DFT results

Cs4O12Cl [Im-3] by r2SCAN → O magnetic moment 0.16 μ_B
Al3Co2Y [Imma] by r2SCAN → Y magnetic moment 0.05 μ_B, Co magnetic moment 1.31 μ_B
PuNaCs2Br5 [Cmc21] by r2SCAN+U → Pu magnetic moment 5.61 μ_B
RuNi4Co [C2/m] by r2SCAN → Co magnetic moment 2.09 μ_B, Ru magnetic moment 1.46 μ_B
UI2Br2 [C2/c] by r2SCAN+rVV10 → U magnetic moment 2.05 μ_B, I magnetic moment -0.07 μ_B, Br magnetic moment -0.03 μ_B
CaFePuO6 [P-31c] by r2SCAN+U → Fe magnetic moment 3.96 μ_B, Pu magnetic moment 1.29 μ_B
TiPuF6 [P-1] by r2SCAN+U → Pu magnetic moment 4.39 μ_B, Ti magnetic moment 0.72 μ_B
MoCr2MnO8 [Cmmm] by r2SCAN+U → Mn magnetic moment 2.83 μ_B, Cr magnetic moment 2.17 μ_B, Mo magnetic moment 0.61 μ_B
NpPtRb2O6 [I4/mmm] by r2SCAN → Pt magnetic moment 0.46 μ_B, Np magnetic moment -0.41 μ_B
MnVCaP2 [I-4m2] by r2SCAN → V magnetic moment -1.33 μ_B, Mn magnetic moment 3.33 μ_B, P magnetic moment 0.03 μ_B
Co4Zr3Hf [Pmmm] by r2SCAN → Hf magnetic moment -0.20 μ_B
CdLi2K3F9 [P-3m1] by r2SCAN → Cd magnetic moment 0.29 μ_B
Mn2KCs3Br9 [P-3m1] by r2SCAN+U+rVV10 → Mn magnetic moment 4.30 μ_B
Rb3PuV2O8 [P-3m1] by r2SCAN+U → Pu magnetic moment 4.35 μ_B, V magnetic moment 0.04 μ_B
SnAuLa4 [P21/m] by r2SCAN → Sn magnetic moment -0.03 μ_B
Np2LiKCl8 [P-1] by r2SCAN+rVV10 → Np magnetic moment 3.66 μ_B